Within HSE06, Cd4BeSe3Te2 [Imm2] is found to have a computed band gap of 1.40 eV.
Within r²SCANh, Ag8Cu7Al16RhS32 [P-42m] is found to have a computed band gap of 1.81 eV.
ZrO2 [P42/nmc] (strained +1.5% in shear between [001] and [110]) was studied in GLLB-SC, where its computed band gap equals 7.21 eV. Experiment gives unstrained ZrO2 (tetragonal, P42/nmc) a band gap of 5.8 eV.
Within HSE06, MnSb4O6Cl2 [P212121] is found to have a computed band gap of 3.66 eV.